We ran HSE on Ba2SrCaC4O12 [No. 6] and found that its avg. distance from Ca to its 7 NNs is 2.432 angstrom and its avg. distance from Sr to its 7 NNs is 2.512 angstrom.